{"formula": "SbSI", "sg": "Pnma", "xc": "DFT (LDA)", "cell volume (Z = 4) [Å³]": 331.7, "volume per atom [Å³]": 27.64}
{"formula": "AlGaNi₂", "sg": "Fm3̄m", "xc": "PET-OMat-S (machine-learned potential)", "cell volume [Å³]": 194.3, "number of formula units Z": 4}
{"formula": "Ga₄Mn₂Sc", "sg": "I4/mmm", "xc": "DFT-PBEsol", "cell volume (14 atoms) [Å³]": 201.6}
{"formula": "ZnPt₆Li", "sg": "P4/mmm", "xc": "DFT-r2SCAN", "cell volume (8 atoms) [Å³]": 116.2}